{"compound": "Ni1 Pr1 Rh1 Sb1 Sn1", "space_group": "P4/nmm", "method": "DFT-PBEsol", "a-axis length [Å]": 4.312, "length of lattice vector c [Å]": 10.56, "volumetric mass density [g/cm3]": 9.180, "average nearest-neighbor distance [Å]": 2.659}
{"compound": "moissanite-6H (carborundum)", "method": "DFT-r2SCAN", "remark": "signs depend on the cell's orientation", "second-order nonlinear coefficient d33 [pm/V]": -10.5, "second-order nonlinear coefficient d31 [pm/V]": 5.76}
{"compound": "BaZnP2O7 (barium zinc diphosphate)", "space_group": "P-1", "method": "r²SCANh", "calculated electronic band gap [eV]": 6.26}
{"compound": "In4 Li1 Zr3", "space_group": "P4/mmm", "method": "DFT-PBEsol", "total magnetic moment per atom [μB/atom]": 0.00}
{"compound": "Cd1 Cl6 In1 Ti1", "space_group": "P312", "method": "optB86b-vdW", "total magnetic moment per atom [μB/atom]": 0.11}
{"compound": "LiN3 (lithium azide)", "space_group": "C2/m", "method": "revPBE+D3", "formation enthalpy [eV/atom]": -0.13, "expt.": "formation enthalpy = 10.8 kJ/mol, or 0.028 eV/atom (298 K)"}
{"compound": "Ac2 Cs2 S3 Se1", "space_group": "Pm", "system": "-0.8% uniaxial strain parallel to [100]", "method": "DFT-r2SCAN", "softest optical mode frequency at q = 0 (negative if unstable) [cm^-1]": 41.16, "direction-averaged optical dielectric constant": 4.206, "n_avg (long-wavelength limit, mean over directions)": 2.051}
{"compound": "Se3 Te1 Ti1 Zr1", "space_group": "Pm", "system": "neutral Te antisite on the Ti site (next to 6 Se), 24 atoms per supercell, pure elements as reference", "method": "rVV10", "E_form [eV]": 3.61}
{"compound": "Al1 H6 Na1 Sr1", "space_group": "F-43m", "method": "r²SCAN+SOC", "spin splitting ΔE_VB [meV]": 0.00, "spin-splitting energy ΔE (CB) [meV]": 0.00}
{"compound": "Ga1 Pt2", "space_group": "Pmma", "method": "DFT-r2SCAN", "DOS at E_F with SOC [per eV per atom]": 0.19}
{"compound": "Ga2 Ge2 O8 Sr1", "space_group": "P21/c", "system": "N-on-O substitution, 4e site at (0.26, 0.63, 0.0), most favorable growth conditions for the defect", "method": "r²SCAN with HSE06 band edges", "remark": "further charges may be stable", "defect formation enthalpy with the Fermi energy at midgap [eV]": 2.92}
{"compound": "AlSCl", "space_group": "P21/m", "system": "neutral H interstitial, 48-atom cell", "method": "LAK", "net μ_spin per cell [μ_B]": 1, "highest spin moment of any atom [μ_B]": 0.275}
{"compound": "DyZnAl", "space_group": "P63/mmc", "method": "DFT-r2SCAN", "real part of the dielectric constant at a wavelength of 633 nm": -3.5, "Im(ε) at 633 nm": 11}
{"compound": "BaSr2F6", "space_group": "I4/mmm", "method": "DFT-r2SCAN", "elastic constant C11 [GPa]": 108, "elastic constant C12 [GPa]": 49.8, "elastic constant C13 [GPa]": 47.1, "elastic constant C33 [GPa]": 119, "elastic constant C44 [GPa]": 29.9, "elastic constant C66 [GPa]": 33.9}
{"compound": "Pd5 Te1", "space_group": "C2/m", "method": "DFT-r2SCAN", "free-carrier plasma energy without interband screening [eV]": 3.49, "minimum unscreened plasma energy over polarizations [eV]": 2.96, "negative of the ratio of the real to the imaginary part of the permittivity at 633 nm": 0.35, "absorptance averaged over the solar spectrum in the opaque limit [%]": 38, "light transmittance τ_v of a 10 nm layer [%]": 27, "spectral width of the indefinite-permittivity range [eV]": 0.00}
{"compound": "I-42d AgInSe2(101) on R-3m GeSb2Te4(0001)", "method": "r²SCAN+rVV10", "work of separation [J m-2]": 0.251, "shortest film–substrate distance [Å]": 2.99, "interface dipole potential [eV]": 0.300}